DFT results

Task: estimate the r²SCAN+rVV10 result for Be3LaAs3 (P63/mmc).
Answer: total spin moment 0.00 μB/formula unit

Q: What does r2SCAN meta-GGA give for Sn2CoLa3 (Pnma)?
A: The magnetic moment is 0.10 μB/formula unit.

Task: estimate the r2SCAN meta-GGA result for SnCuCoMn (F-43m).
Answer: magnetic moment 0.00 μB/formula unit

Task: estimate the r2SCAN meta-GGA result for SnMgNd2O6 (P21/c) (remark: 4f moments left out).
Answer: magnetic moment 0.00 μB/formula unit